DFT results

Calculations on monoclinic K3Fe(CN)6 (space group P21/c) with r2SCAN yield a unit cell volume (Z = 2) of 582.4 Å³.
Calculations on CoNi$_{9}$Zr$_{2}$ (space group No. 123) with r2SCAN yield a unit-cell volume of 145.6 Å³ and a number of atoms in the cell of 12.
Calculations on MgO$_{5}$Zn$_{4}$ (space group No. 71) with LDA yield a volume of the conventional unit cell of 188.8 Å³ and a number of formula units Z of 2.
With r2SCAN, we obtain for MnNi (space group No. 10) (remark: doubtful: it relaxed to a cell whose proportions differ from the given one's by over 8%) a volume of the unit cell of 74.77 Å³ and a number of formula units Z of 3.
Calculations on LaThGe2MoN7 (space group Cmm2) with HSE06 yield a conventional cell volume of 696.0 Å³ and a number of formula units Z of 4.
Calculations on ZrSnSe4 (space group P-4m2) with LDA yield a volume of the unit cell (Z = 1) of 144.2 Å³.
With r2SCAN, we obtain for P2O3 (space group Cmc21) a conventional cell volume (Z = 4) of 311.8 Å³.
Calculations on 2MC-IO$_{7}$Sb$_{5}$ with LAK yield a volume of the unit cell (52 atoms) of 1097 Å³ and a volume per atom of 21.10 Å³.
Calculations on NaZnAs (space group P-6m2) with HSE06 yield a unit-cell volume (Z = 1) of 69.24 Å³.
Calculations on Hf$_{5}$Rh$_{4}$Ti (space group No. 123) with PET-OMat-S (machine-learned potential) yield a cell volume V of 178.5 Å³, a number of formula units Z of 1 and a volume per atom of 17.85 Å³.
With PBEsol, we obtain for Na$_{3}$SSe$_{3}$Ta (space group No. 160) a unit cell volume (hexagonal axes) of 1048 Å³ and a number of atoms in the cell of 24.
Calculations on Ge$_{3}$N$_{4}$O$_{2}$Si (space group No. 1) with HSE06 yield a conventional cell volume of 133.3 Å³ and a number of formula units Z of 1.
Calculations on CrLi$_{2}$O$_{2}$ (space group No. 71) with r2SCAN yield a unit cell volume of 99.70 Å³, a number of atoms in the cell of 10 and a volume per atom of 9.970 Å³.
Calculations on TiPtSe4 (space group P2/m) with rVV10 yield a volume of the conventional unit cell (6 atoms) of 135.6 Å³ and a volume per atom of 22.60 Å³.
With PET-OMAD-S (machine-learned potential), we obtain for 2H-CuAlO2 (space group P63/mmc) a cell volume of 79.37 Å³, a number of formula units Z of 2 and a volume per atom of 9.921 Å³.
With HSE06, we obtain for Ag2HgSiOTe3 (space group Cm) a cell volume V of 461.9 Å³, a number of atoms in the cell of 16 and a volume per atom of 28.87 Å³.
Calculations on Cs2RbCoO3 (space group P213) with PBE+U yield a cell volume of 757.4 Å³, a number of formula units Z of 4 and a volume per atom of 27.05 Å³.
Calculations on P$_{2}$Rb$_{3}$Sc (space group No. 72) with r2SCAN yield a unit cell volume of 837.6 Å³ and a number of formula units Z of 4.
With r2SCAN+rVV10, we obtain for Br$_{2}$FPm (space group No. 160) a unit cell volume (hexagonal axes) of 302.0 Å³ and a number of atoms in the cell of 12.
With r2SCAN+rVV10, we obtain for AgAs$_{2}$In$_{3}$Te$_{2}$ (space group No. 115) a cell volume V (Z = 1) of 245.4 Å³ and a volume per atom of 30.68 Å³.
With AM05, we obtain for Au2S (space group Pn-3m) a conventional cell volume (6 atoms) of 144.5 Å³.
Calculations on Cd$_{2}$F$_{6}$Sr (space group No. 162) with r2SCAN yield a conventional cell volume of 149.4 Å³ and a number of atoms in the cell of 9.
Calculations on NiCuSi (space group F-43m) with PET-OMat-S (machine-learned potential) yield a cell volume of 160.1 Å³ and a number of formula units Z of 4.
With rVV10, we obtain for S$_{4}$Se$_{6}$Sn$_{4}$Ti (space group No. 156) a unit cell volume of 373.5 Å³ and a number of atoms in the cell of 15.
With r2SCAN, we obtain for Ba$_{2}$PdSr (space group No. 71) a cell volume (8 atoms) of 391.4 Å³ and a volume per atom of 48.92 Å³.
Calculations on Sn(OH)N (space group Cmc21) with HSE06+D3 yield a unit-cell volume (Z = 4) of 168.8 Å³.
With rev-vdW-DF2, we obtain for Hf$_{4}$N$_{5}$Zr (space group No. 166) a cell volume V (hexagonal axes, 30 atoms) of 346.3 Å³ and a volume per atom of 11.54 Å³.
With rSCAN, we obtain for SnO2 (space group P3121) a cell volume (Z = 3) of 149.4 Å³ and a volume per atom of 16.60 Å³.
Calculations on F$_{7}$Rb$_{3}$Ti (space group No. 127) with PET-OMAD-S (machine-learned potential) yield a cell volume V of 388.1 Å³, a number of formula units Z of 2 and a volume per atom of 17.64 Å³.
With LDA, we obtain for WC-type TeZr a volume of the conventional unit cell (Z = 1) of 45.34 Å³ and a volume per atom of 22.67 Å³.
With PBE, we obtain for GaN$_{2}$Sc (space group No. 166) a unit cell volume (hexagonal axes) of 127.8 Å³ and a number of formula units Z of 3.
Calculations on Cd$_{4}$S$_{3}$Te$_{2}$Zn (space group No. 8) with r2SCAN yield a unit cell volume of 555.6 Å³ and a number of formula units Z of 2.